Formula & Space group & Method & Interband ε2 (0.5 eV) & Interband ε2 (0.75 eV) & Interband ε2 (1 eV) & Interband ε2 (1.25 eV) & Interband ε2 (1.5 eV) & Interband ε2 (2 eV) \\
\hline
HfTi2InB & P4/mmm, No. 123 & r²SCAN & 34 & 18 & 11 & 11 & 17 & 19 \\